Calculated properties

SrTlPS4 (Pnma) by r2SCAN meta-GGA → cell volume 732.5 Å³, number of formula units Z 4, volume per atom 26.16 Å³
CaBaSbF7 (P21/c) by r2SCAN meta-GGA → cell volume V (Z = 4) 632.0 Å³, volume per atom 15.80 Å³
PtMnS2 (R-3m) by PET-OMat-S (machine-learned potential) → unit cell volume (hexagonal axes, Z = 3) 190.9 Å³, volume per atom 15.91 Å³
NiAs-type NiTe (P63/mmc) by SevenNet-l3i5 (machine-learned potential) → unit-cell volume 73.95 Å³, number of formula units Z 2
InAl3As3Bi (P3m1) by BEEF-vdW → unit-cell volume 221.1 Å³, number of formula units Z 1, volume per atom 27.64 Å³
Ga2Se5 (C2) by r²SCAN+rVV10 → volume of the unit cell 352.9 Å³, number of atoms in the cell 14, volume per atom 25.21 Å³
Ca2SrO3 (P-3m1) by rigid-ion Morse (force field) → cell volume 87.86 Å³, number of formula units Z 1
IrCoNb10 (C2/m) by DFT (PBEsol) → unit cell volume (Z = 2) 396.9 Å³
PdMgSrSi2 (F222) by DFT (PBEsol) → conventional cell volume 385.3 Å³, number of formula units Z 4
GeS (R3m) by PW91 → unit-cell volume (hexagonal axes) 124.8 Å³, number of formula units Z 3
ZnPd2Ta (P4/mmm) by DFT (PBEsol) → unit cell volume 58.98 Å³, number of atoms in the cell 4, volume per atom 14.74 Å³
Ru5MnSc2Si2 (P4/mbm) by r2SCAN meta-GGA → unit cell volume 295.8 Å³, number of formula units Z 2